Crystal  Symmetry  Case  Theory  Remark  Result  observed
La2AlO4  I4/mmm  -  r²SCAN  -  crystallographic density D_x 6.86 g cm⁻³; energy relative to the most stable decomposition products 54 meV per atom; cohesive energy 6.70 eV/atom; density of states at the Fermi level 0.14 per eV per atom  -
GdCd3  #194  -  r²SCAN  -  crystallographic density D_x 8.68 g cm⁻³; energy relative to the most stable decomposition products -8 meV per atom; cohesive energy 2.11 eV/atom; density of states at the Fermi level 0.45 per eV per atom  -
ScTi4Co3Pd12  P4mm  -  r²SCAN  -  crystallographic density D_x 9.80 g cm⁻³; energy relative to the most stable decomposition products 25 meV per atom; cohesive energy 4.90 eV/atom; density of states at the Fermi level 0.28 per eV per atom  -
melt-quenched amorphous lanthanum titanium silicon oxide (La0.53Ti0.33Si0.14O1.735)  -  -  r²SCAN+rVV10  a learned potential made the glass  mass density ρ_m 5.15 g cm⁻³  -
WN2  P-6m2  -  r²SCAN  -  crystallographic density D_x 12.32 g cm⁻³; energy relative to the most stable decomposition products 108 meV per atom; cohesive energy 6.21 eV/atom  WN2 (phase not stated): density 7.7 g/cm³ (298 K)
Ag3SF  #2  -  r²SCAN+rVV10  -  crystallographic density D_x 7.62 g cm⁻³; energy relative to the most stable decomposition products -15 meV per atom; cohesive energy 3.26 eV/atom  -
beta-Cd3TeO6  -  -  r²SCAN  -  crystallographic density D_x 6.88 g cm⁻³; energy relative to the most stable decomposition products -60 meV per atom; cohesive energy 3.57 eV/atom  -
In4Ga2P3Bi3  #25  -  r²SCAN  -  crystallographic density D_x 6.176 g cm⁻³; average nearest-neighbor distance ⟨d_NN⟩ 2.638 Å; length of lattice vector a 4.354 Å; cell length b 4.361 Å; c 18.67 Å; average nearest-neighbor distance at the 4-coordinate Bi site 2.811 Å  -
melt-quenched amorphous Si27.2Al9.1O55.5N8.3  -  -  r²SCAN+rVV10  a learned potential made the glass  dens. 2.447 g cm⁻³; modulus of elasticity 95.093 GPa; average number of nearest neighbors per cation 4.009; average bond length 1.673 Å; formation energy -2.694 eV/atom  -
Pd3Sn2Ge  Pnma  -  r²SCAN  -  crystallographic density D_x 9.44 g cm⁻³; energy relative to the most stable decomposition products 28 meV per atom; cohesive energy 4.21 eV/atom; density of states at the Fermi level 0.26 per eV per atom  -
Ag2LiAsTeSe3  #1  -  r²SCAN  -  crystallographic density D_x 5.263 g cm⁻³; average nearest-neighbor distance ⟨d_NN⟩ 2.475 Å; length of lattice vector a 5.990 Å; cell length b 6.138 Å; c 7.069 Å; mean interatomic distance between selenium and its 4 nearest neighbouring atoms 2.566 Å  -
a-Fe-Si-P (18 at.% Si and 10 at.% P, balance Fe)  -  -  r²SCAN  a learned potential made the glass  dens. 6.832 g cm⁻³; ⟨CN⟩ 12.165; average bond length 2.553 Å; formation energy -0.131 eV/atom  -
Y2Zr2O7  #8  -  r²SCAN  -  crystallographic density D_x 5.47 g cm⁻³; cohesive energy 7.39 eV/atom  -
Ti3C2  #164  spin-paired calculation  r²SCAN  -  crystallographic density D_x 4.61 g cm⁻³; cohesive energy 6.70 eV/atom; density of states at the Fermi level 0.589 per eV per atom  -
Sr3CrV2O9  P-3m1  -  r²SCAN+U  -  crystallographic density D_x 5.48 g cm⁻³  -
melt-quenched amorphous Se-Ge-Sb (19 at.% Ge and 17 at.% Sb, balance Se)  -  -  r²SCAN+rVV10  a learned potential made the glass  mass density ρ_m 4.55 g cm⁻³  -